First-principles data

According to G0W0 from r2SCAN, monoclinic Sc2Ti3O9 (space group C2/c, no. 15) has a theoretical excess of the least direct gap over the band gap by G0W0, before the exciton of 0.13 eV. According to G0W0 from r2SCAN, rock-salt strontium sulphide has a theoretical excess of the least direct gap over the band gap by G0W0, before the exciton of 0.53 eV.